We ran r2SCAN with HSE06 band edges on Be at the B position in NdGa₃(BO₃)₄ (neodymium gallium borate) (R32) (site 9e at 0.44 0 0.5) (remark: further charges may be stable) and found that its emission width at 300 K (electron capture at charge 0) is 0.76 eV.
When a neutral vacant Pd site (site 1 of 4) in Pd₉VNb₂ (P4/mmm) (24-atom cell, from the pure elements) is calculated with r²SCAN (remark: doubtful), the defect formation energy is 2.14 eV.
When ZnHg₃STeSe₂ (Amm2) is calculated with Stillinger-Weber (force field), the volume is 27.0 Å³ per atom.
When AuFe₄Zr (F4̄3m) is calculated with PBEsol+DMFT, the largest lasting moment of a d shell in the paramagnet is 1.611 μB, the largest instantaneous moment of a d shell is 2.283 μB and the mass enhancement of the quasiparticles is 3.837.
We ran r²SCAN on the Co₃FeMn₄ (001) surface (Immm) and found that its surface energy is 2.16 J/m².
When Ca2Bi3 (Immm) is calculated with r2SCAN+rVV10, the energy of formation is -0.73 eV per atom.
We ran r²SCAN on Si₄C₃Ge (Pmn2₁) and found that its lattice constant a is 3.203 Å, its lattice constant b is 5.782 Å, its lattice constant c is 10.80 Å, its density is 3.669 g/cm³, its mean distance to the nearest neighbour is 1.949 Å and its shortest distance between two atoms is 1.866 Å.
We ran r²SCAN on the (10-10) surface of HfAl4C4 (P-3m1) (ending in HfAl2C2 over Al4C4) and found that its work function is 4.24 eV.